Calculated properties

| formula | symmetry | system | functional | density of states within about 0.2 eV of the Fermi level [states/eV per atom] |
|---|---|---|---|---|
| monoclinic In<sub>2</sub>AlGaN<sub>3</sub>Sb | Cm | in the unit cell of In<sub>2</sub>AlGaN<sub>3</sub>As | DFT-HSE06 | 0.144 |